Computed values

Li2PdF3Cl (Amm2) by GGA-PBEsol => volume of the unit cell 193.3 Å³, number of formula units Z 2
Na3PSe4 (P-42_1c, #114) by PET-OMAD-S (machine-learned potential) => volume of the unit cell (Z = 2) 378.7 Å³
PtGaSi (R-3m, #166) by r²SCAN => volume of the unit cell (hexagonal axes) 298.4 Å³, number of formula units Z 6
BiSe2 (C2/m, #12) by r2SCAN+rVV10 => volume of the unit cell (Z = 8) 667.7 Å³
Ti4NiAl7 (Immm, #71) by GGA-PBEsol => volume of the unit cell 360.2 Å³, number of atoms in the cell 24
MoGaOI4 (C2, #5) by rVV10 => volume of the unit cell (Z = 2) 427.3 Å³
WMo3SSe7 (Cm, #8) by PBE+D3(BJ) => volume of the unit cell 465.3 Å³, number of formula units Z 2
HfAgInSn (Pmmm, #47) by PET-OMAD-S (machine-learned potential) => volume of the unit cell (4 atoms) 80.79 Å³